Calculated properties

According to r2SCAN, harmonic, at constant volume, LuPdSn (space group P-62m) (element: Sn) has a harmonic heat capacity at 298 K by r2SCAN of 72.9 J/(mol K).

According to r2SCAN, harmonic, at constant volume, SrMgPd (space group P4/nmm) has a harmonic heat capacity at 298 K by r2SCAN of 71.7 J/(mol K).